Simulation summary

formula, symmetry, case, functional, remark, result
CaIr₆Si₄, P-6m2, -, r²SCAN, -, nearest-neighbour bond length d(Ir–Si) 2.40 Å; nearest-neighbour bond length d(Ca–Si) 3.04 Å
W₂Se₃S, P-6m2, -, r2SCAN+rVV10 shifted to the HSE06 gap, -, calculated absorption onset relative to the band gap 0.94 eV; direct absorption edge (α = 10 μm⁻¹) 2.18 eV; absorption coefficient at 589 nm from direct transitions 6.8 per μm; ideal solar conversion efficiency of a 0.5 micron thick PV cell without phonon-assisted absorption 10.6 %
YScO₂ (10-10), R-3m, d_slab = 10.2 Å, r2SCAN+D3(BJ)-ATM, doubtful: it includes the strain energy of another functional's geometry, E_surf 1.28 J/m2
Sr3SiO, Pnma, "(100) surface, ending in 2 Sr over Si", r2SCAN+rVV10, -, E_surf 0.76 J/m2